KBiF6 (space group R-3)
functional: PBEsol
volume of the conventional unit cell (hexagonal axes, 24 atoms): 390.0 Å³

V2Ag6C (space group R-3m)
functional: r²SCAN
volume of the conventional unit cell (hexagonal axes, Z = 3): 410.7 Å³

Ag3 F8 Np1 (space group I4/mmm, no. 139)
functional: r²SCAN
volume of the conventional unit cell: 347.5 Å³
number of formula units Z: 2

Al1 B5 P6 (space group Amm2, no. 38)
functional: optB88-vdW
volume of the conventional unit cell: 427.0 Å³
number of formula units Z: 2

Mg1 S1 (space group Pmmn, no. 59)
functional: PBEsol
volume of the conventional unit cell (Z = 6): 292.2 Å³

K3 O12 V3 Y2 (space group Ia-3d, no. 230)
functional: r²SCAN
volume of the conventional unit cell: 2390 Å³
number of atoms in the cell: 160

Bi5 Ni5 Sb3 Th6 (space group P1, no. 1)
functional: r²SCAN
volume of the conventional unit cell: 457.9 Å³
number of atoms in the cell: 19

Al1 N3 Sc2 (space group C2/c, no. 15)
functional: PBE
volume of the conventional unit cell (Z = 4): 254.8 Å³

F6 Hf1 Hg1 (space group P42/m, no. 84)
functional: HSE06
volume of the conventional unit cell: 210.1 Å³
number of atoms in the cell: 16

Bi2 Mg2 O8 Sr1 (space group R-3, no. 148)
functional: r²SCAN
volume of the conventional unit cell (hexagonal axes): 542.0 Å³
number of atoms in the cell: 39

Cl1 Cr1 O1 (space group Pmmn, no. 59)
functional: rVV10
volume of the conventional unit cell (6 atoms): 95.64 Å³

Ag1 Cu7 (space group P-6m2, no. 187)
functional: EAM (force field)
volume of the conventional unit cell: 100.8 Å³
number of formula units Z: 1

Ni1 O6 V1 Y2 (space group R-3, no. 148)
functional: r²SCAN
remark: doubtful
volume of the conventional unit cell (hexagonal axes, Z = 3): 329.5 Å³
volume per atom: 10.98 Å³

Cu2 Ga2 La1 Sc1 (space group P-3m1, no. 164)
functional: r²SCAN
volume of the conventional unit cell (Z = 1): 115.6 Å³
volume per atom: 19.27 Å³

Bi1 Sb3 Se6 (space group R3m, no. 160)
functional: HSE06+D3
volume of the conventional unit cell (hexagonal axes): 779.1 Å³
number of atoms in the cell: 30
volume per atom: 25.97 Å³

α-cristobalite GeO2 (space group P41212, no. 92)
functional: r²SCAN-L
volume of the conventional unit cell: 171.7 Å³
number of atoms in the cell: 12
volume per atom: 14.31 Å³

La3AgAu3Sn4 (space group Cm)
functional: PBEsol
volume of the conventional unit cell (Z = 2): 533.1 Å³

Ge1 Sc2 Se4 (space group Fd-3m, no. 227)
functional: PET-MAD-S 1.6 (machine-learned potential)
volume of the conventional unit cell: 1442 Å³
number of atoms in the cell: 56
volume per atom: 25.76 Å³

vacancy-ordered double perovskite Rb2WCl6 (space group Fm-3m)
functional: PBEsol
volume of the conventional unit cell: 953.7 Å³
number of atoms in the cell: 36

NaAgZnS2 (space group P3m1)
functional: BEEF-vdW
volume of the conventional unit cell (5 atoms): 105.6 Å³

Al7 In1 Sb8 (space group F-43m, no. 216)
functional: r²SCAN+rVV10
volume of the conventional unit cell: 1908 Å³
number of atoms in the cell: 64
volume per atom: 29.81 Å³

Mo2 N1 (space group Pmmn, no. 59)
functional: r²SCAN
volume of the conventional unit cell (Z = 2): 71.72 Å³

Ba4 Fe1 O8 Ta1 (space group Cmmm, no. 65)
functional: r²SCAN
volume of the conventional unit cell: 443.0 Å³
number of atoms in the cell: 28

Au1 Mo7 (space group P4/mmm, no. 123)
functional: PET-OMAD-S (machine-learned potential)
volume of the conventional unit cell (8 atoms): 124.3 Å³

L12 Pt3Ga
functional: PET-MAD-S 1.6 (machine-learned potential)
volume of the conventional unit cell (Z = 1): 59.74 Å³

Ga1 Pd1 Sc1 (space group P-6m2, no. 187)
functional: vdW-DF2
volume of the conventional unit cell: 57.05 Å³
number of atoms in the cell: 3

Cl4 Cs1 Ge1 Rb1 (space group I4mm, no. 107)
functional: HISS
volume of the conventional unit cell: 464.9 Å³
number of atoms in the cell: 14

Mn2Pd (space group Cmcm)
functional: r²SCAN
volume of the conventional unit cell: 178.6 Å³
number of formula units Z: 4

Al1 Ba1 Ca2 (space group P4/mmm, no. 123)
functional: r²SCAN
volume of the conventional unit cell (4 atoms): 153.6 Å³

scheelite-type PbWO4 (space group I41/a)
functional: PBE
volume of the conventional unit cell (Z = 4): 378.9 Å³

Hg1 N1 Zr2 (space group Cmcm, no. 63)
functional: HISS
volume of the conventional unit cell (Z = 4): 265.8 Å³
volume per atom: 16.61 Å³

N1 Zr1 (space group P-6m2, no. 187)
functional: PBEsol
volume of the conventional unit cell: 24.00 Å³
number of atoms in the cell: 2